First-principles data

SrNi(SO₄)₂ (R3̄); r2SCAN+U; nearest neighbours (S–O): 1.48 Å; nearest neighbours (Ni–O): 2.07 Å; nearest neighbours (Sr–O): 2.78 Å
La₃NiAl₅ (P6̄2m); r2SCAN; nearest neighbours (Ni–Al): 2.79 Å; nearest neighbours (Al–Al): 2.81 Å; nearest neighbours (La–Ni): 2.88 Å
Sr2CeN2Cl2 (I4/mmm); r2SCAN; nearest neighbours (Ce–N): 2.25 Å; nearest neighbours (Sr–N): 2.81 Å; nearest neighbours (Ce–Cl): 2.88 Å
SrTaO₂N (Pc); r2SCAN; nearest neighbours (Ta–N): 1.89 Å; nearest neighbours (Ta–O): 2.00 Å; nearest neighbours (Sr–O): 2.54 Å
CsCrSn₂Br₈ (P1̄); r2SCAN+U+rVV10; nearest neighbours (Cr–Br): 2.51 Å; nearest neighbours (Sn–Br): 2.74 Å; nearest neighbours (Cs–Br): 3.56 Å
K₃YBi₂Se₆ (C2/m); r2SCAN+rVV10; nearest neighbours (Y–Se): 2.89 Å; nearest neighbours (Bi–Se): 2.95 Å; nearest neighbours (K–Se): 3.26 Å
ordered Zr₁.₅Ti₀.₅In (Cmmm); r2SCAN; nearest neighbours (Ti–Ti): 2.96 Å; nearest neighbours (Zr–Ti): 2.99 Å; nearest neighbours (In–In): 3.06 Å; nearest neighbours (Zr–In): 3.08 Å
MnSeS (C2/m); r2SCAN+rVV10; nearest neighbours (Mn–S): 2.34 Å; nearest neighbours (Mn–Se): 2.46 Å
La10US16 (P-4); r2SCAN; nearest neighbours (La–S): 2.88 Å; nearest neighbours (U–S): 2.88 Å
PaTl₂Po₃ (C2/m); r2SCAN+rVV10; nearest neighbours (Pa–Po): 3.16 Å; nearest neighbours (Tl–Po): 3.37 Å
CsNaMnCl4 (P21/m); r2SCAN+U+rVV10; nearest neighbours (Mn–Cl): 2.33 Å; nearest neighbours (Na–Cl): 2.71 Å; nearest neighbours (Cs–Cl): 3.32 Å
PdAu₂In₄ (R3̄m); r2SCAN; nearest neighbours (Au–In): 2.75 Å; nearest neighbours (Pd–Au): 2.75 Å; nearest neighbours (Pd–In): 2.79 Å
La₄Pt₂O (I4/mmm); r2SCAN; nearest neighbours (La–O): 2.47 Å; nearest neighbours (La–Pt): 2.73 Å
ZnMnSnSe₄ (Imma); r2SCAN; nearest neighbours (Zn–Se): 2.44 Å; nearest neighbours (Mn–Se): 2.64 Å; nearest neighbours (Sn–Se): 2.71 Å
La6Bi3Sb2Se (C2/m); r2SCAN+rVV10; nearest neighbours (La–Se): 3.19 Å; nearest neighbours (La–Sb): 3.22 Å; nearest neighbours (La–Bi): 3.26 Å
CeTcSi (Pnma); r2SCAN; nearest neighbours (Tc–Si): 2.47 Å; nearest neighbours (Ce–Tc): 2.85 Å
Li₄CoO₄ (P1̄); r2SCAN+U; nearest neighbours (Co–O): 1.77 Å; nearest neighbours (Li–O): 1.94 Å
Ca2Ni2Sn3 (C2/m); r2SCAN; nearest neighbours (Ni–Sn): 2.60 Å; nearest neighbours (Ca–Ni): 2.98 Å
LiAgRuCl6 (P-31c); r2SCAN; nearest neighbours (Ru–Cl): 2.34 Å; nearest neighbours (Li–Cl): 2.52 Å; nearest neighbours (Ag–Cl): 2.72 Å
FeGaSbO₆ (C2/c); r2SCAN+U; nearest neighbours (Ga–O): 1.94 Å; nearest neighbours (Sb–O): 1.95 Å; nearest neighbours (Fe–O): 1.99 Å
Lu₃Ti₄O₁₂ (Pnma); r2SCAN+U; nearest neighbours (Ti–O): 1.82 Å; nearest neighbours (Lu–O): 2.17 Å
C₆H₁₆AuBF₄N₄ (C2/c); r2SCAN+rVV10; nearest neighbours (N–H): 1.01 Å; nearest neighbours (H–C): 1.09 Å; nearest neighbours (N–C): 1.33 Å; nearest neighbours (B–F): 1.40 Å; nearest neighbours (Au–C): 2.04 Å
CuCmS₂ (P2₁/c); r2SCAN; nearest neighbours (Cu–S): 2.31 Å; nearest neighbours (Cm–S): 2.80 Å
θ-Fe₃C; r2SCAN; nearest neighbours (Fe–C): 2.00 Å
TiNiP₂ (P4/nmm); r2SCAN; nearest neighbours (Ni–P): 2.24 Å; nearest neighbours (P–P): 2.47 Å; nearest neighbours (Ti–P): 2.57 Å
Rb₂CeAcS₄ (P2/m); r2SCAN+rVV10; nearest neighbours (Ce–S): 2.89 Å; nearest neighbours (Ac–S): 2.98 Å; nearest neighbours (Rb–S): 3.34 Å
BiCu₃Co₄O₁₂ (Im3̄); r2SCAN+U; nearest neighbours (Cu–O): 1.85 Å; nearest neighbours (Co–O): 1.92 Å; nearest neighbours (Bi–O): 2.55 Å
TiFePtZn (F4̄3m); r2SCAN; nearest neighbours (Fe–Zn): 2.63 Å; nearest neighbours (Ti–Fe): 2.63 Å
Y2Sc2Ge2O (I4/mmm); r2SCAN; nearest neighbours (Sc–O): 2.11 Å; nearest neighbours (Y–O): 2.71 Å; nearest neighbours (Sc–Ge): 2.92 Å
MgAg₄Ga₂ (Fddd); r2SCAN; nearest neighbours (Ag–Ga): 2.67 Å; nearest neighbours (Mg–Ga): 2.98 Å
delta-BiB₃O₆; r2SCAN; nearest neighbours (B–O): 1.42 Å; nearest neighbours (Bi–O): 2.29 Å
Gd₅C₆Cl₃ (C2/m); r2SCAN; nearest neighbours (C–C): 1.31 Å; nearest neighbours (Gd–C): 2.29 Å; nearest neighbours (Gd–Cl): 2.77 Å